Calculated properties

We ran r2SCAN on Ba2ScO4 (space group I4/mmm) and found that its unit cell volume (Z = 2) is 232.5 Å³.

When beta-TaNO (space group P21/c) is calculated with HSE06, the unit cell volume (12 atoms) is 127.2 Å³.

When FeCo3B4 (space group Cm) is calculated with PET-OMat-S (machine-learned potential), the unit cell volume is 125.2 Å³ and the number of formula units Z is 2.

We ran RPBE on Li3In2 (space group R-3m) and found that its unit cell volume (hexagonal axes) is 298.5 Å³ and its number of atoms in the cell is 15.

When Y4RuNi (space group I422) is calculated with HSE06, the unit cell volume (Z = 2) is 290.1 Å³.

When KNaO (space group P4/nmm) is calculated with rVV10, the unit cell volume (6 atoms) is 99.79 Å³.

When TbAg8Al4 (space group I4/mmm) is calculated with r2SCAN, the unit cell volume (Z = 2) is 456.3 Å³.

When IrRh (space group P-6m2) is calculated with AM05, the unit cell volume (Z = 1) is 27.46 Å³.